Simulation summary

KErS2 (R-3m) | r²SCAN+rVV10 | energy of formation -2.2 eV per atom